Task: estimate the HSE06 result for ZrNi2P2 [I4/mmm] (+1% biaxial strain in the (100) plane, other dimensions held).
Answer: density of states within about 0.2 eV of the Fermi energy 0.191 states/eV per atom, E_strain 3.731 meV per atom and average in-plane stress (σxx + σyy)/2 (tensile > 0) 4.547 GPa

Q: What does HSE06 give for Al5N2As2Sb [R3m, #160]?
A: The density of states within about 0.2 eV of the Fermi energy is 0.047 states/eV per atom.

Q: What does TM give for Sr5Ag [P4/mmm, #123] (+2% (100) biaxial strain, out-of-plane dimension fixed)?
A: The density of states within about 0.2 eV of the Fermi energy is 1.239 states/eV per atom.

Q: What does vdW-DF2 give for VCo3B2 [P6/mmm, #191]?
A: The density of states within about 0.2 eV of the Fermi energy is 0.812 states/eV per atom.

Task: estimate the BEEF-vdW result for Sc3CoIn2 [P4/mmm, #123] (-2.4% (110) biaxial strain) (remark: doubtful).
Answer: density of states within about 0.2 eV of the Fermi energy 0.457 states/eV per atom and E_strain 11.61 meV per atom

Task: estimate the PBEsol result for B19 TiPt (uniaxial [010] strain of +4.5%).
Answer: density of states within about 0.2 eV of the Fermi energy 1.219 states/eV per atom, Fermi velocity averaged over the Fermi surface 2.700 10⁵ m/s, E_strain 26.85 meV per atom and σ_uniaxial (tensile > 0) 11.20 GPa

Q: What does r2SCAN give for Mn6Ge2P [P-62m]?
A: The density of states within about 0.2 eV of the Fermi energy is 0.269 states/eV per atom, the spin polarisation near the Fermi level is -31.34 % and the highest spin moment of any atom is 3.379 Bohr magnetons.

Q: What does MS-B86bl give for Pt3AuZn4 [P4/mmm]?
A: The density of states within about 0.2 eV of the Fermi energy is 0.246 states/eV per atom.